{"compound": "GaS", "space_group": "R3̄m", "method": "r2SCAN+rVV10", "volume of the conventional unit cell (hexagonal axes) [Å³]": 259.3, "number of atoms in the cell": 12}
{"compound": "AlAgRu₃Ta₃", "space_group": "Pmm2", "method": "hybrid DFT (HSE06)", "unit cell volume (8 atoms) [Å³]": 124.7}
{"compound": "PtCuCa₂N", "space_group": "P4/mmm", "method": "hybrid DFT (HSE06)", "cell volume V [Å³]": 89.49, "number of atoms in the cell": 5}
{"compound": "Sn₂Ir₂Sc", "space_group": "Pmmn", "method": "DFT (r2SCAN)", "unit-cell volume [Å³]": 193.2, "number of formula units Z": 2}